Formula & Space group & Case & Theory & Remark & Result \\
\hline
RbBa$_{7}$Lu$_{4}$Bi$_{4}$O$_{24}$ & P$\bar{4}$3m & - & DFT-r2SCAN & - & compression modulus 123 GPa \\
Ti2VIn & Fm-3m & j: 0.2, double counting: fixed, bands: pbesol, kelvin: 600 & PBEsol+DMFT at 600 K with J = 0.2 eV and a fixed double counting, paramagnetic & - & DMFT-calculated electronic gap of the paramagnet 0.0 eV; effective mass enhancement from dynamical mean-field theory 1.28; Sommerfeld parameter γ per f.u. in dynamical mean-field theory (DMFT) 18.6 mJ/(mol K²); largest dynamically screened local magnetic moment along a single axis in the paramagnetic phase (DMFT) 0.38 Bohr magnetons; largest equal-time local moment ⟨m_z²⟩^(1/2) from dynamical mean-field theory (DMFT) 1.62 Bohr magnetons \\
Hf$_{4}$N$_{5}$ & I4/m & C interstitial & DFT-r2SCAN & - & C binding energy (one added atom) -3.51 eV; volume occupied by a single inserted C atom 12.8 Å³; net cell magnetic moment change ΔM for one added C atom 0.00 Bohr magnetons \\
Ti$_{2}$MnFeRh$_{2}$Al$_{2}$ & P$\bar{4}$m2 & - & DFT-r2SCAN & - & d(log moment)/d(log volume) 5.95; bulk modulus B 177 GPa \\
KTlTeSe$_{4}$ & Cm & - & DFT-HSE06 & - & calculated bandgap 1.23 eV \\
MgGa$_{2}$GeN$_{4}$ & I$\bar{4}$2m & substitutional O impurity at the N site, at the defect's most favorable μ limit & r²SCAN with HSE06 band edges & - & defect formation enthalpy with the Fermi energy at midgap 1.30 eV \\
defect chalcopyrite ZnGa$_{2}$Te$_{4}$ & - & - & r²SCAN+rVV10 & - & magnetic moment per atom 0.00 μB per atom \\
Ni$_{5}$O$_{8}$ & R$\bar{3}$m & substitutional S impurity at the O site (3-fold site), site fraction 1/16 & PBEsol+DMFT & - & largest long-lived d-shell local moment in the paramagnetic state 1.841 Bohr magnetons; maximum instantaneous local moment of a d shell 1.891 Bohr magnetons \\
LaAg & Cmcm & - & DFT-PBEsol & - & lowest optical phonon frequency at Γ (imaginary shown as negative) 60.90 1/cm; electron-phonon interaction constant lambda 0.919; 300 K electron mean free path 2.360 nm \\
Ca(NH$_{2}$)$_{2}$ & P2$_{1}$/c & n-type carriers & HSE06 + SOC & - & Seebeck coefficient at 900 K and a carrier concentration of 1e+18 cm⁻³ -541 μV/K; Seebeck coefficient at 900 K and a carrier concentration of 1e+19 cm⁻³ -345 μV/K; Seebeck coefficient at 900 K and a carrier concentration of 1e+20 cm⁻³ -162 μV/K \\
La$_{6}$Ge$_{3}$S$_{14}$ & P3 & - & DFT-r2SCAN & - & valence-band separation E$_{v1}$ − E$_{v2}$ 1.07 eV \\
Sc$_{3}$MgZn$_{4}$ & I4/mmm & - & DFT-r2SCAN & - & compression modulus 77 GPa \\
MgPdZn & Cmcm & - & DFT-r2SCAN & - & closest Pd–Zn contact distance 2.65 Å; closest Mg–Pd contact distance 2.71 Å \\
largely disordered CuTi/a-HfO$_{2}$ interface, interfacial oxygen 4.5 nm⁻² & - & - & r²SCAN with HSE06 band edges & a learned potential made the glass; doubtful & Φ$_{Bp}$ 4.226 eV \\
MoAl$_{4}$ & Cm & - & DFT-HSE06 & - & density of states within about 0.4 eV of the Fermi energy 0.261 states/eV per atom \\
YbCuAs2 & P4/nmm & - & DFT-r2SCAN & - & enthalpy of formation -0.79 eV atom⁻¹ \\
C7H15ClN2O & P21 & - & r²SCAN+rVV10 & - & mean Bader charge on carbon atoms 0.35 e; mean Bader charge on hydrogen atoms 0.12 e; mean Bader charge on oxygen atoms -1.18 e; mean Bader charge on nitrogen atoms -1.18 e; mean Bader charge on chlorine atoms -0.78 e \\
ZnIn$_{2}$Te$_{3}$Se & P1 & substitutional F impurity at the Se site & r²SCAN+rVV10 with HSE06 band edges & - & (-/+) transition level above the valence band 0.86 eV; (-/+) transition level below the conduction band 0.78 eV \\
Sr2NCl & R-3m & - & r²SCAN+rVV10 & - & enthalpy of formation -1.75 eV atom⁻¹ \\
C2H8Ag2ClN5O3S2 & P-1 & - & r²SCAN+rVV10 & - & effective electron mass along a direction 4° from [010] 7.0 m_e; m$_{e}$* (16° from c*) 40 m_e \\
Mg$_{5}$InBi$_{4}$ & C2/m & - & r²SCAN+rVV10 & - & Fermi-level density of states g(E$_{F}$) in the presence of SOC 0.14 per eV per atom \\
La$_{3}$Cu & Pnma & +0.75% (001) biaxial strain & DFT-r2SCAN & - & calculated bandgap 0.00 eV \\
FeAsP & P2/m & - & DFT-r2SCAN & - & phosphorus 3p occupation number per atom 3.4; occupied P 3p band center relative to the valence band maximum -3.74 eV \\
YCu6Ga4 & P-6m2 & - & DFT-r2SCAN & - & hyperbolic bandwidth 0.00 eV; ⟨ε$_{2}$^inter⟩ (800–2500 nm) 45 \\